First-principles data

GGA-PBEsol predicts that V$_{2}$Au$_{3}$N [P-3m1, #164] has a phonon-limited resistivity at 300 K along the best direction of 8.90 μΩ cm, a ratio of the highest to the lowest resistivity by direction of 2.46, a phonon-limited resistivity at 77 K by Ziman's formula of 1.40 μΩ cm, a rise of the phonon-limited resistivity with temperature at 300 K of 0.400 % per K, a Drude lifetime of the electrons at 300 K of 17.3 fs and a plasma energy in PBEsol of 5.05 eV.
GGA-PBEsol gives L21 Co$_{2}$FeAl a phonon-limited resistivity at 300 K along the best direction of 5.35 μΩ cm, a mean spin polarisation of a current that phonons alone scatter of 70 %, a size of the mean spin polarisation of a current that phonons alone scatter of 70 % and a largest spin polarisation along any direction of a current that phonons alone scatter of 70 %.